First-principles data

BSE on r²SCAN predicts that Al11O15N [P1, No. 1] has a N K-edge linear dichroism of 1.03 Mb and a Bethe-Salpeter exciton binding energy E_b of the first N 1s absorption peak of -0.1 eV.